Computed values

crystal  space group  functional  result
monoclinic Zr₄CTe₅  C2/m  r2SCAN+rVV10  elastic constant C11 104 GPa; elastic constant C12 21.0 GPa; elastic constant C13 24.6 GPa; elastic constant C22 118 GPa; elastic constant C23 47.8 GPa; elastic constant C33 120 GPa
orthorhombic Au₂CaSiTe₄  I222  r2SCAN+rVV10  E_form -0.45 eV per atom